DFT results

## ruthenium nickel silicide (Ru2NiSi2) (P3m1, trigonal)
MACE-MPA-0 (machine-learned potential) results
volume of the unit cell: 147.2 Å³
number of formula units Z: 2
volume per atom: 14.72 Å³

## intermetallic YNiCu (P-6m2, hexagonal)
r²SCAN results
cell volume: 52.85 Å³
number of atoms in the cell: 3

## potassium sodium palladium hydride (KNaPdH4) (I-4m2, tetragonal)
GGA-PBEsol results
cell volume V: 219.2 Å³
number of atoms in the cell: 14

## KNaSiF6 (Pnma, orthorhombic)
r²SCAN+rVV10 results
unit-cell volume: 468.4 Å³
number of atoms in the cell: 36
volume per atom: 13.01 Å³

## lutetium indium phosphide (Lu2In3P5) (P3m1, trigonal)
r²SCAN+rVV10 results
unit-cell volume: 1881 Å³
number of atoms in the cell: 80

## SiC (Cm)
GGA-PBEsol results
conventional cell volume: 125.1 Å³
number of atoms in the cell: 12

## As3POS5 (P1)
r²SCAN+D4 results
unit cell volume: 246.7 Å³
number of atoms in the cell: 10

## anatase TiO2
CHGNet 0.3.0 (machine-learned potential) results
cell volume: 140.6 Å³
number of atoms in the cell: 12

## BaPd3Sn (Imma)
r²SCAN+rVV10 results
unit cell volume: 471.8 Å³
number of atoms in the cell: 20

## scandium indium oxide (ScIn3O6) (Cm, monoclinic)
MACE-MPA-0 (machine-learned potential) results
cell volume (Z = 2): 267.1 Å³

## Gd2Y2O4TeCl2 (I4/mmm, tetragonal)
r²SCAN results
unit cell volume (Z = 2): 400.2 Å³

## Sr2ErPt4Ga3 (P-4m2)
GGA-PBEsol results
cell volume (10 atoms): 205.8 Å³
volume per atom: 20.58 Å³

## intermetallic Mo2Ni (Fm-3m, cubic)
PET-OMat-S (machine-learned potential) results
unit cell volume: 189.2 Å³
number of formula units Z: 4
volume per atom: 15.76 Å³

## Cs6SiS4 (P63mc)
GGA-PBEsol results
cell volume (22 atoms): 847.0 Å³

## intermetallic Nb4Cu3 (I4/mmm, tetragonal)
GGA-PBEsol results
cell volume V (Z = 2): 210.0 Å³

## Ga3Al2SbN3As3 (P31m, trigonal)
GGA-PBEsol results
cell volume (Z = 1): 202.6 Å³

## K3Ca2SbO6 (C2/m, monoclinic)
r²SCAN results
volume of the unit cell (Z = 2): 362.6 Å³
volume per atom: 15.11 Å³

## cesium arsenide (Cs3As) (P63cm, hexagonal)
HSE results
unit cell volume: 1174 Å³
number of formula units Z: 6
volume per atom: 48.93 Å³

## Ni2Si (I4/mmm)
GGA-PBE results
unit-cell volume (6 atoms): 66.06 Å³

## rubidium chromium oxide (RbCrO2) (P63/mmc, hexagonal)
r²SCAN results
cell volume (Z = 2): 103.6 Å³

## ZrTiSi4 (Pmmn)
r²SCAN results
conventional cell volume: 185.8 Å³
number of atoms in the cell: 12
volume per atom: 15.49 Å³

## tantalum gallium oxide (TaGaO2) (R-3m, rhombohedral)
r²SCAN results
volume of the unit cell (hexagonal axes): 155.2 Å³
number of atoms in the cell: 12

## vanadium nickel phosphide (V4Ni2P3) (Amm2, orthorhombic)
r²SCAN results
unit cell volume (18 atoms): 215.1 Å³

## CdGeH3F3 (Pmmm, orthorhombic)
GGA-PBE results
unit cell volume (Z = 1): 122.1 Å³

## platinum nickel silicide (Pt2Ni3Si4) (P3m1, trigonal)
GGA-PBEsol results
cell volume V (Z = 1): 123.9 Å³
volume per atom: 13.76 Å³

## potassium thallium selenide (KTlSe3) (Cmc21, orthorhombic)
OFR2 results
volume of the conventional unit cell (Z = 4): 572.6 Å³

## GeSn5N8 (Pm, monoclinic)
r²SCAN results
cell volume V: 221.3 Å³
number of atoms in the cell: 14

## As2S2Se (R3m, rhombohedral)
vdW-DF results
unit-cell volume (hexagonal axes): 367.4 Å³
number of formula units Z: 3

## Ir8Ag (I4/mmm)
GFN1-xTB (tight binding) results
volume of the conventional unit cell: 284.7 Å³
number of formula units Z: 2
volume per atom: 15.82 Å³

## BN (Fmm2)
rev-vdW-DF2 results
cell volume V: 71.58 Å³
number of atoms in the cell: 8

## potassium thallium platinum oxide (K3Tl3PtO8) (R-3m, rhombohedral)
r²SCAN results
unit cell volume (hexagonal axes, Z = 3): 727.2 Å³

## Sc3Zn4Ga4 (Immm)
r²SCAN results
cell volume V (Z = 2): 372.2 Å³